Compound & Space group & System & Functional & Formation energy with Fermi level in mid gap [eV] \\
\hline
Be$_{2}$MgTe$_{3}$ & Cc & Te-site N (NTe), Wyckoff site 4a, (x, y, z) = (0.36, 0.4, 0.1), atomic chemical potentials minimizing the defect formation energy & r2SCAN+rVV10 with HSE06 band edges & 1.70 \\
calcium metasilicate-walstromite & - & vacancy on the Ca sublattice (VCa), 2i site at (0.41, 0.77, 0.35), under the growth conditions most favorable for the defect & r2SCAN with HSE06 band edges & 0.87 \\
cubic barium fluoride & - & Ba-site Sr (SrBa), optimal growth conditions for forming the defect & r2SCAN with HSE06 band edges & 0.00 \\
HgMgS$_{2}$ & P3m1 & Mg-on-Hg antisite defect (MgHg), optimal growth conditions for forming the defect & r2SCAN with HSE06 band edges & -0.10 \\